First-principles data

triclinic K2Fe(TeO4)2·2H2O (#2) | r²SCAN+U | electron mass (at 15° from [1−1−1]) 0.59 m_e | electron mass (at 16° from the normal to the bc plane) 0.68 m_e | electron mass (at 6° from [01−1]) 0.71 m_e
triclinic Cu2RhTeO6 (#2) | r2SCAN | electron mass (at 21° from a) 2.8 m_e | electron mass (at 16° from [1−1−1]) 4.3 m_e | electron mass (along [01−1]) 16 m_e
monoclinic Li2CoCrO4 (#10) | r²SCAN+U | electron mass (at 8° from a) 1.3 m_e | electron mass (along b) 1.9 m_e | electron mass (at 8° from the normal to the ab plane) 3.3 m_e
orthorhombic ordered Rb0.5Li0.5PmSe2 (#63) | r²SCAN+rVV10 | electron mass (along a) 0.27 m_e | electron mass (along b) 0.73 m_e | electron mass (along c) 1.8 m_e
orthorhombic NaCuTiO3 (#62) | r2SCAN | electron mass (along b) 2.0 m_e | electron mass (along c) 13 m_e | electron mass (along a) 45 m_e
Na2SmSbS4 (P2/m) | r2SCAN | electron mass (along b) 0.20 m_e | electron mass (at 2° from a) 0.64 m_e | electron mass (at 2° from the normal to the ab plane) 1.0 m_e
trigonal NaCoZnH6 (#149) | r2SCAN | electron mass (in the ab plane) 1.0 m_e | electron mass (along c) 0.84 m_e
Sc2ZrF11 (Ibam) | r2SCAN | electron mass (along b) 48 m_e